Computed values

1. NaLi2Br3 (space group Cmc2_1): PBEsol maximum longitudinal piezoelectric stress coefficient e 0.58 C/m², max. k_t² 30.9 %
2. NaBaIrH6 (space group F-43m): PBEsol maximum longitudinal piezoelectric stress coefficient e 0.47 C/m², maximum longitudinal piezoelectric strain coefficient d 16.9 pC/N, max. g33 over all orientations 175.2 mV m/N, maximum shear-mode piezoelectric charge constant among all cuts 29.2 pC/N, hydrostatic piezoelectric strain constant 0.0 pC/N, max. k_t² 4.5 %